DFT results

Ta2W3Nb2 (space group R-3m, no. 166) was studied in HSE06 hybrid DFT, where its softest optical mode frequency at q = 0 (negative if unstable) equals 126.5 cm^-1.

Within HSE06 hybrid DFT, InSiCN (space group P3m1, no. 156) is found to have a softest optical mode frequency at q = 0 (negative if unstable) of 166.2 cm^-1.

Within MACE-MPA-0 (machine-learned potential), FeGaAl (space group Pmmm, no. 47) is found to have a softest optical mode frequency at q = 0 (negative if unstable) of 142.7 cm^-1.

thallic phosphate (space group I-4, no. 82) was studied in HSE06 hybrid DFT (remark: doubtful: it relaxed to a cell whose proportions differ from the given one's by over 8%), where its softest optical mode frequency at q = 0 (negative if unstable) equals 89.60 cm^-1.

PtZnSi4N4 (space group P42/mcm, no. 132) was studied in GGA-PBEsol, where its softest optical mode frequency at q = 0 (negative if unstable) equals -28.40 cm^-1, its average high-frequency dielectric constant equals 4.848 and its mean long-wavelength refractive index equals 2.202.

Within N12, Sn6STe5 (space group P-3m1, no. 164) (-4.5% (10-10) biaxial strain) is found to have a softest optical mode frequency at q = 0 (negative if unstable) of -57.55 cm^-1.

C2ClNO (space group P-1) was studied in vdW-DF-cx, where its softest optical mode frequency at q = 0 (negative if unstable) equals 67.95 cm^-1.

Within r2SCAN meta-GGA, CdHg4Se2Te3 (space group I-4m2, no. 119) is found to have a softest optical mode frequency at q = 0 (negative if unstable) of 15.33 cm^-1.

trigonal barium silicide (uniaxial strain ∥ [0001]: -2.4%) was studied in r2SCAN meta-GGA, where its softest optical mode frequency at q = 0 (negative if unstable) equals 144.5 cm^-1.

Within HSE06 hybrid DFT, Ca2In3GaTe8 (space group Pm, no. 6) (+3.6% (010) biaxial strain) is found to have a softest optical mode frequency at q = 0 (negative if unstable) of 21.49 cm^-1.

Within r2SCAN meta-GGA, TiV2MoO6 (space group R3, no. 146) (-2.4% (11-20) biaxial strain) (remark: doubtful: the cells may be in different spin or electronic states, so their differences needn't come from the stated change) is found to have a softest optical mode frequency at q = 0 (negative if unstable) of 154.7 cm^-1.

Ba2CuAg (space group R3m, no. 160) was studied in GGA-PBEsol, where its softest optical mode frequency at q = 0 (negative if unstable) equals 48.45 cm^-1, its ab-plane electron-phonon resistivity at 300 K equals 23.47 μΩ cm, its phonon-limited resistivity along the c axis at 300 K equals 31.46 μΩ cm, its electron-phonon coupling strength λ equals 0.185 and its electronic mean free path ℓ at 300 K equals 13.93 nm.